B2 TlCl
functional: HSEsol
total magnetization: 0.00 μB per formula unit

Cs₃AgFeO₄ (space group C2/c)
functional: r2SCAN meta-GGA
net moment per formula unit: 0.00 μB

CoH₆C₄O₆ (space group P2₁/c)
functional: r2SCAN+U+rVV10
total magnetic moment per formula unit: 0.00 μB

C₆H₁₄N₄ (space group C2/c)
functional: r2SCAN+rVV10
magnetic moment: 0.00 μB/formula unit

Ba₃LaTc₂O₉ (space group P6₃/mmc)
functional: r2SCAN meta-GGA
total magnetization: 0.00 μB per formula unit

LaScZn₃ (space group Cmcm)
functional: r2SCAN meta-GGA
total magnetization: 0.52 μB per formula unit

Ca2(O2)F2 (space group Cmce)
functional: r2SCAN meta-GGA
net moment: 0.00 μB/formula unit

Mg4Mn4Si3Ge (space group I4mm)
functional: r2SCAN meta-GGA
remark: not the ground state
magnetic moment: 10.0 μB/formula unit

SmBiV₂O₈ (space group I4₁32)
functional: r2SCAN meta-GGA
remark: 4f moments left out
magnetic moment: 0.00 μB per formula unit

WSCl4 (space group I4/m)
functional: r2SCAN+rVV10
magnetic moment: 0.00 μB per formula unit

MgZrRuIn (space group F-43m)
functional: r2SCAN meta-GGA
net magnetic moment: 0.00 μB per formula unit

Fe₃PtNi₈ (space group Pmmm)
functional: GGA-PBE
remark: another spin order may be lower
magnetic moment: 13.96 μB per formula unit

LuAgBr4 (space group P2/c)
functional: r2SCAN+rVV10
magnetic moment per formula unit: 0.00 μB

NbBi₂Sb (space group Pccm)
functional: r2SCAN+rVV10
magnetic moment: 0.00 μB/formula unit

NiCu2ZnSb2 (space group I212121)
functional: r2SCAN+rVV10
net moment: 0.00 μB/formula unit

Ti5VSb2 (space group P-4m2)
functional: r2SCAN meta-GGA
total magnetic moment: 0.00 μB/formula unit

Co₅Pd (space group P3̄m1)
functional: GGA-PBE
net magnetic moment: 8.45 μB/formula unit

CdAl₂GeAs₄ (space group I4̄)
functional: r2SCAN+rVV10
magnetic moment per formula unit: 0.00 μB

Mg₆Pd₃Sn (space group C2/c)
functional: r2SCAN meta-GGA
total spin moment: 0.00 μB/formula unit

FeCl₂ (space group C2/m)
functional: GGA-PBE
remark: not the ground state
total spin moment: 0.00 μB/formula unit

Ta2Nb6W (space group I4/mmm)
functional: r2SCAN meta-GGA
total spin moment per formula unit: 0.00 μB

V₃CrNi₈ (space group Fmmm)
functional: GGA-PBEsol
total magnetic moment: 0.00 μB per formula unit

Cu₂NiO₄ (space group I4₁/a)
functional: r2SCAN+U
total magnetic moment per formula unit: 0.00 μB

IrNi₅CuAu (space group Immm)
functional: DFT-LDA
remark: doubtful: the smearing may have much effect on the result
total spin moment: 0.43 μB per formula unit